Calculated properties

Compound  Space group  Case  Functional  Remark  Result
Sc3Si5/AlGaSb2(001) metal-semiconductor junction  -  -  r²SCAN with HSE06 band edges  this method failed a lab check: a barrier's change between two contacts on one III–V crystal; this method failed a lab check: a barrier's change between two nitrides or other such compounds on Si or Ge  n-type barrier height 0.26 eV; p-type barrier height 0.59 eV
HfP2S6  No. 146  -  r²SCAN+rVV10  -  bulk modulus divided by modulus of rigidity 1.43; P-wave velocity VP 3.48 km/s; shear wave velocity 2.09 km/s; average sound velocity 2.32 km/s; Debye temp. 241 K; minimal lattice thermal conductivity (k_min) 0.52 W/mK
Ti2MnFePt2Al2  No. 115  -  LDA  -  magnetic moment 0.11 μB/atom
XA-type Fe2CoSi  -  -  optB86b-vdW  -  local spin moment on Fe 2.63 μ_B; local spin moment on Co 1.04 μ_B
Mg3MoN4  Pmn21  interstitial Mo, in equilibrium with the phases into which the crystal would decompose  r²SCAN with HSE06 band edges  further charges may be stable  E_form at the VBM (q = +3) -0.43 eV; E_form at the VBM (q = +2) 0.94 eV; E_form at the VBM (q = +1) 3.51 eV
Ag3(SeO4)F  No. 215  -  r²SCAN  -  bulk modulus 71 GPa
Th7Fe3  P63mc  -  r²SCAN  -  DOS at the Fermi level (SOC included) 0.99 per eV per atom
Cs2GeSe4  No. 12  -  r²SCAN+rVV10  -  density of states effective mass for electrons 2.4 m₀; effective density of states in the conduction band at 300 K 9.1e+19 cm⁻³; splitting between the lowest and second-lowest conduction bands 0.10 eV; effective mass (holes) 0.92 m₀; hole DOS effective mass 1.8 m₀; effective valence band density of states (300 K) 6e+19 cm⁻³
Lu2Si2O7  No. 12  point defect Zr_Lu  HSE  -  zero-phonon line for hole capture in charge state 0 5.28 eV; E_rel (h⁺ capture at q = 0) 1.09 eV; average phonon energy for hole capture in charge state 0 82 meV; lower-bound estimate of the Huang–Rhys parameter S for hole trapping in charge state 0 13.3; classical barrier height Eb for nonradiative h⁺ capture at q = 0 4.03 eV; luminescence band maximum for radiative capture of a hole by the defect with charge 0 4.19 eV
Tl2SrCr2O8  R-3m  -  r²SCAN  -  density of states effective mass for electrons 12 m₀; effective density of states in the conduction band at 300 K 1e+21 cm⁻³; splitting between the lowest and second-lowest conduction bands 0.00 eV; effective mass (holes) 1.7 m₀; hole DOS effective mass 3.3 m₀; effective valence band density of states (300 K) 1.5e+20 cm⁻³
Y4Al4O11  No. 1  -  r²SCAN  -  hole effective mass at 39° from the b axis 0.66 m₀; mh at 39° to the (100) plane normal 1.0 m₀; hole mass 2° off the ab-plane normal 48 m₀
GaSe2  No. 1  -  r²SCAN+rVV10 and r²SCAN  signs depend on the cell's orientation  piezoelectric constant d11 -0.2 pC/N; piezoelectric constant d12 6.4 pC/N; piezoelectric constant d13 -1.7 pC/N; piezoelectric constant d14 5.7 pC/N; piezoelectric constant d15 1.1 pC/N; piezoelectric constant d16 13.7 pC/N